We ran OFR2 on a (11-20)-oriented rhombohedral AuIn4Sb surface (R-3m, rhombohedral) (9.2-Å-thick slab) (remark: doubtful: it includes the strain energy of another functional's geometry) and found that its specific surface energy is 0.50 J m⁻².
We ran HSE06 on a (110)-oriented cubic Y2MnSe4 surface (Fd-3m, cubic) (terminated by half a plane of YSe2 over YMnSe2, from the bulk band edges) and found that its surface electron affinity is 4.66 eV.
When cubic V2Rh (Fd-3m, cubic) is calculated with r2SCAN, the ρ_calc is 8.613 g/cm³, the mean nearest-neighbor separation is 2.546 angstrom, the unit cell dimension a is 6.810 angstrom and the average V-site bond length (6 nearest neighbors) is 2.408 angstrom.
We ran r2SCAN+U shifted to the HSE06 gap on monoclinic MgCo4O8 (C2/m, monoclinic) and found that its calculated absorption threshold measured from the band-gap energy is 0.15 eV, its energy at which direct absorption first reaches 10 per micrometre is 2.82 eV, its α at 589 nm (direct transitions only) is 0.00 per μm and its photovoltaic efficiency limit of a 0.5 μm film from direct optical transitions is 10.0 %.
We ran the Bethe-Salpeter equation (on r2SCAN's bands) on monoclinic mercurous tungstate (C2/c, monoclinic) and found that its lowest singlet exciton binding energy from the Bethe–Salpeter equation is 0.382 eV, its first bright exciton energy above S_1 is 0.000 meV, its energy difference ΔE between the first non-dark singlet state and the lowest singlet state is 0.000 meV, its total oscillator strength f_tot of the first bright exciton is 0.22 per nm³ and its oscillator strength f of the lowest-energy bright exciton, maximized over light polarization is 0.7 per nm³.
We ran r2SCAN on monoclinic Nd5SiTe5 (C2/m, monoclinic) and found that its volume is 34.2 A^3/atom.
When cubic BaTh31 (Pm-3m, cubic) is calculated with PBEsol, the E_form is 0.04 eV/atom.
When thiourea (CH4N2S) (Pnma, orthorhombic) is calculated with r2SCAN+rVV10, the avg. Bader charge (C) is 0.97 e, the avg. Bader charge (H) is 0.46 e, the avg. Bader charge (N) is -1.30 e and the avg. Bader charge (S) is -0.22 e.
We ran LDA on Y5Bi4Se (I4/m) and found that its calculated bandgap energy is 0.00 eV.
We ran r2SCAN on cubic MnV4Se8 (F-43m, cubic) and found that its magnetic moment is 0.85 μB/atom.
When hexagonal NbPtGa (P-6m2, hexagonal) is calculated with r2SCAN, the λ_dip (reflectance) is 610 nm and the minimum reflectance of the dip is 52 %.
We ran r2SCAN on orthorhombic Mn5Co6Ga (Cmmm, orthorhombic) and found that its avg. Bader charge (Mn) is 0.49 e, its avg. Bader charge (Co) is -0.44 e and its avg. Bader charge (Ga) is 0.21 e.